DFT results

Within PBEsol, harmonic, chalcopyrite MgSiAs₂ is found to have an upper-to-lower edge frequency ratio of the lowest phonon band gap (PBEsol, 1 if no gap) of 1.14, a phonon zero-point energy (ZPE) with the PBEsol functional of 41.1 meV/atom, a vibrational contribution to the entropy at T = 298 K from DFT-PBEsol of 118.4 J/(mol K) and an isochoric heat capacity at T = 298 K from harmonic lattice dynamics (DFT-PBEsol) of 88.8 J/(mol K).